Computed values

compound & symmetry & theory & density of states within about 0.4 eV of the Fermi energy [states/eV per atom] & isotropic shear modulus μ (Hill approximation) [GPa] & VRH Young's modulus [GPa] & ν (Hill average) & longitudinal wave velocity of the polycrystalline aggregate [km s⁻¹] & shear sound speed (polycrystalline) [km s⁻¹] \\
\hline
Pt10GaPb & Pmmm & DFT (PBEsol) & 0.815 & 53.79 & 150.1 & 0.396 & 3.960 & 1.646 \\